DFT results

Q: What does GGA-PBEsol give for the (010) facet of monoclinic NaHgSe (C2/m, No. 12) (8.0 Å film)?
A: The surface ionization potential is 4.90 eV.

Task: estimate the r2SCAN+U+rVV10 result for CaMn3Cl8 (R-3m).
Answer: shear modulus μ 12.2 GPa, E 31.1 GPa, Poisson's coefficient ν 0.27, crystal density 2.82 g/cc, bulk modulus 19.9 GPa and A<sub>U</sub> 2.2

Q: What does r2SCAN+rVV10 give for triclinic NaIn<sub>3</sub>Al<sub>4</sub>Se<sub>8</sub> (P1, No. 1)?
A: The magnetic moment per atom is 0.00 μ_B/atom.

Task: estimate the r²SCAN result for orthorhombic YScCu<sub>3</sub> (Cmcm, No. 63).
Answer: single-crystal elastic constant C11 97.3 GPa, single-crystal elastic constant C12 65.1 GPa, single-crystal elastic constant C13 69.1 GPa, single-crystal elastic constant C22 134 GPa, single-crystal elastic constant C23 93.2 GPa and single-crystal elastic constant C33 130 GPa

Task: estimate the r²SCAN result for In(NO3)3 (Cc).
Answer: bandgap pressure coefficient α<sub>P</sub> -91.6 meV/GPa, computed dE_g/d ln V 1.04 eV, computed direct-gap volume deformation potential a<sub>V</sub> 1.01 eV and bulk modulus 11.4 GPa

Q: What does r2SCAN with spin–orbit coupling give for holes in orthorhombic SrSeO<sub>3</sub> (Pnma, No. 62)?
A: The thermoelectric power at room temperature and a carrier density of 1e+18 cm⁻³ is 730 μV K⁻¹, the thermoelectric power at room temperature and a carrier density of 1e+19 cm⁻³ is 532 μV K⁻¹, the thermoelectric power at room temperature and a carrier density of 1e+20 cm⁻³ is 334 μV K⁻¹ and the thermoelectric power at room temperature and a carrier density of 1e+21 cm⁻³ is 140 μV K⁻¹.

Task: estimate the r²SCAN result for rhombohedral Ba<sub>2</sub>NiRhZn<sub>6</sub> (R-3m, No. 166).
Answer: interband ε<sub>2</sub> at 0.5 eV 63, interband ε<sub>2</sub> at 0.75 eV 32, interband ε<sub>2</sub> at 1 eV 21, interband ε<sub>2</sub> at 1.25 eV 13, interband ε<sub>2</sub> at 1.5 eV 13 and interband ε<sub>2</sub> at 2 eV 17

Q: What does PET-OMAD-S (machine-learned potential) give for orthorhombic NbMo<sub>2</sub> (Fmmm, No. 69) (remark: without LO-TO splitting)?
A: The maximum zone-center phonon frequency (no LO-TO splitting) is 227 cm-1.

Task: estimate the r²SCAN result for the (100) facet of orthorhombic Ba<sub>3</sub>Pb<sub>2</sub>O<sub>3</sub> (Cmcm, No. 63).
Answer: r2SCAN E<sub>ads</sub>(H<sub>2</sub>, molecular) -0.09 eV

Task: estimate the r2SCAN+rVV10 result for C8H10MnN12 (P-1).
Answer: ΔH<sub>f</sub> 0.01 eV per atom

Q: What does r²SCAN give for ThNiSn (F-43m)?
A: The shear modulus μ is 52.9 GPa, the E is 136 GPa, the Poisson's coefficient ν is 0.28, the crystal density is 9.63 g/cc, the bulk modulus is 105 GPa and the A<sub>U</sub> is 1.1.

Q: What does r²SCAN give for rhombohedral Rh<sub>4</sub>B<sub>3</sub> (R-3m, No. 166) (remark: metallic, and in good metals electrons carry most of the heat)?
A: The bulk/shear modulus ratio is 2.90, the P-wave velocity V<sub>P</sub> is 6.38 km/s, the v<sub>t</sub> is 3.10 km/s, the average sound velocity is 3.48 km/s, the T<sub>D</sub> is 467 K and the minimal lattice thermal conductivity (k<sub>min</sub>) is 1.4 W/(m K).

Task: estimate the r2SCAN with HSE06 band edges result for Na vacancy in NaCdAs (Pnma) (in the growth that favours it most).
Answer: defect formation enthalpy with the Fermi energy at midgap 0.55 eV

Task: estimate the r2SCAN+U result for the (11-20) facet of rhombohedral MnHfO<sub>3</sub> (R3c, No. 161).
Answer: surface ionization potential 5.72 eV

Task: estimate the HSE result for monoclinic CrNb<sub>4</sub>V<sub>2</sub>SiO<sub>20</sub> (P2, No. 3).
Answer: computed band gap 2.62 eV

Q: What does r2SCAN and r2SCAN+rVV10 give for Tl3NbSe4 (I-43m) (remark: signs depend on the cell's orientation)?
A: The electronic EO coefficient r<sub>41</sub>^el is -1.25 pm/V.

Task: estimate the r²SCAN result for orthorhombic TbRuGe (Pnma, No. 62).
Answer: Ge NQCC (absolute value) 27.2 MHz and highest NQR transition frequency for Ge 4.49 MHz

Q: What does r²SCAN give for tetragonal Ba<sub>2</sub>In<sub>4</sub>Ga<sub>3</sub>Sn (P-4m2, No. 115)?
A: The 5d-projected local density of states at the Fermi level per eV per barium atom is 0.17, the 5s-projected local density of states at the Fermi level per eV per indium atom is 0.046, the 5p-projected local density of states at the Fermi level per eV per indium atom is 0.17, the 4s-projected local density of states at the Fermi level per eV per gallium atom is 0.035, the 4p-projected local density of states at the Fermi level per eV per gallium atom is 0.22 and the 5s-projected local density of states at the Fermi level per eV per tin atom is 0.082.

Task: estimate the r2SCAN with HSE06 band edges result for interstitial Ge in Ge(SO3)2 (P21/c) (remark: further charges may be stable).
Answer: unpaired electron count at charge +3 1, unpaired electron count at charge +2 0.00 and unpaired electron count at charge 0 0.00

Q: What does r2SCAN+rVV10 give for cubic InSnBi (P-43m, No. 215) (remark: doubtful)?
A: The N(E) within ~0.4 eV of E<sub>F</sub> is 0.547 states/eV per atom.

Task: estimate the r²SCAN result for monoclinic Zr<sub>4</sub>Nb<sub>2</sub>C<sub>3</sub>Bi<sub>3</sub> (C2/c, No. 15).
Answer: DOS at the Fermi level (SOC included) 0.52 per eV per atom

Q: What does r2SCAN+rVV10 give for monoclinic C<sub>6</sub>H<sub>6</sub>CuN<sub>2</sub>O<sub>4</sub> (C2/c, No. 15)?
A: The single-crystal elastic constant C44 is 20.7 GPa, the single-crystal elastic constant C55 is 19.2 GPa, the single-crystal elastic constant C66 is 12.0 GPa, the single-crystal elastic constant C15 is 8.1 GPa, the single-crystal elastic constant C25 is 3.7 GPa and the single-crystal elastic constant C35 is -1.5 GPa.

Task: estimate the r²SCAN result for Pd2CuZn9 (P-1).
Answer: V/N 13.8 Å³ per atom

Task: estimate the GGA-PBEsol result for orthorhombic TiNbWAl<sub>9</sub> (Fmm2, No. 42).
Answer: N(E) within ~0.4 eV of E<sub>F</sub> 0.237 states/eV per atom, VRH shear modulus G 107.2 GPa, modulus of elasticity (Hill average) 253.9 GPa, VRH Poisson's ratio 0.184, v<sub>L</sub> (polycrystal) 7.337 km/s and isotropic aggregate V<sub>S</sub> 4.565 km/s